First-principles data

Task: estimate the DFT (r2SCAN) result for Hf1 Rh2 Sc1 (P4/mmm).
Answer: Hf–Rh nearest-neighbor distance 2.78 angstrom and Sc–Rh nearest-neighbor distance 2.83 angstrom

Q: What does r2SCAN+U give for Ba1 F6 In1 Mo1 (P-3)?
A: The K/G is 2.58, the v<sub>l</sub> is 3.07 km/s, the shear sound velocity is 1.55 km/s, the average elastic wave velocity v<sub>m</sub> is 1.74 km/s, the Debye temp. is 199 K and the κ<sub>ph</sub>,min is 0.51 W/m·K.